Simulation summary

TbPtIn [P-62m, no. 189], (11-21) surface plane, top layer PtIn, then Tb by DFT-r2SCAN -> work function 4.07 eV